At the DFT (PBE) level, CuZn with 2.4% Be for Zn shows a glide-plane antiphase boundary energy γ_APB of 110 mJ/m², an anti-phase boundary (APB) energy on the cross-slip plane of 92 mJ/m², a relative lattice constant change Δa/a due to the solute of -0.345 % and a site-swap energy of 0.48 eV.